DFT results

r2SCAN+rVV10 run on P63/mmc C(0001) on P-3m1 SnSe2(0001) finished: shortest distance across = 3.50 Å, interface dipole = -0.888 eV
r2SCAN+rVV10 run on trigonal PtSe2 (0001) grown on monoclinic Ba2Bi2O5 (011) finished: shortest distance across = 3.14 Å, interface dipole = 0.853 eV
r2SCAN+rVV10 run on cubic ZnS (100) grown on cubic Cu3TaS4 (100), lattice match 2 finished: shortest distance across = 2.26 Å
r2SCAN+rVV10 run on trigonal AlPO4 (10-10) grown on tetragonal CdAs2 (110) finished: shortest distance across = 2.14 Å
r2SCAN+rVV10 run on cubic ScNi2 (100) grown on trigonal GeO2 (10-11) finished: shortest distance across = 1.92 Å
r2SCAN+rVV10 run on hexagonal Ho (0001) grown on hexagonal WS2 (0001) finished: shortest distance across = 2.70 Å, interface dipole = -1.20 eV
r2SCAN+rVV10 run on Im-3m W(110) on 4H SiC(10-10) finished: shortest distance across = 2.07 Å, interface dipole = 0.18 eV
r2SCAN+rVV10 run on cubic Ag (110) grown on rhombohedral RhF3 (10-14) finished: shortest distance across = 2.27 Å, interface dipole = -3.11 eV
r2SCAN+rVV10 run on R-3c LaAlO3(01-12) on Pnma MoO3(100) finished: shortest distance across = 2.67 Å
r2SCAN+rVV10 run on orthorhombic YSi (010) grown on trigonal MgCl2 (0001) finished: shortest distance across = 3.11 Å, interface dipole = 0.59 eV
r2SCAN+rVV10 run on cubic VRh3 (110) grown on tetragonal HfSiO4 (101) finished: shortest distance across = 1.97 Å, interface dipole = 1.07 eV
r2SCAN+rVV10 run on Fd-3m La2Sn2O7(100) on F-43m GaP(100) finished: shortest distance across = 1.90 Å
r2SCAN+rVV10 run on Fd-3m TiW(111) [bcc (111)] on P63mc ZnS(0001)A [4H polytype] finished: shortest distance across = 2.34 Å, interface dipole = -1.33 eV
r2SCAN+rVV10 run on Fm-3m LaS(100) on Fddd SrN6(011) finished: shortest distance across = 2.69 Å, interface dipole = -0.51 eV
r2SCAN+rVV10 run on cubic PrH2 (111) grown on cubic Lu2O3 (110) finished: shortest distance across = 2.11 Å, interface dipole = 1.14 eV
r2SCAN+rVV10 run on hexagonal MnAs (10-11) grown on tetragonal Bi2O2Se (101) finished: shortest distance across = 1.97 Å
r2SCAN+rVV10 run on tetragonal WSi2 (001) grown on tetragonal AgLaOS (001) finished: shortest distance across = 2.18 Å
r2SCAN+rVV10 run on Pm-3m TmMg(110) on R-3m Bi2Se3(0001) finished: shortest distance across = 2.49 Å, interface dipole = -1.01 eV
r2SCAN+rVV10 run on Pnma Ni2Si(001) on P2/c ScTaO4(110) finished: shortest distance across = 1.67 Å, interface dipole = 0.49 eV
r2SCAN+rVV10 run on Im-3m Na(110) on C2/m CoGe(001) finished: shortest distance across = 2.73 Å, contact potential = -1.05 eV
r2SCAN+rVV10 run on rhombohedral Mo3Te4 (10-11) grown on orthorhombic CdP2 (010) finished: shortest distance across = 2.58 Å, interface dipole = 0.90 eV
r2SCAN+rVV10 run on rhombohedral CuGaO2 (01-12) grown on cubic ZnCr2O4 (100) finished: shortest distance across = 1.93 Å, interface dipole = -1.35 eV
r2SCAN+rVV10 run on hexagonal TaSi2 (0001) grown on hexagonal CdSe (10-10) finished: shortest distance across = 2.63 Å, interface dipole = -0.601 eV
r2SCAN+rVV10 run on hexagonal Pd2Si (10-10) grown on cubic C (110), lattice match 2 finished: shortest distance across = 1.97 Å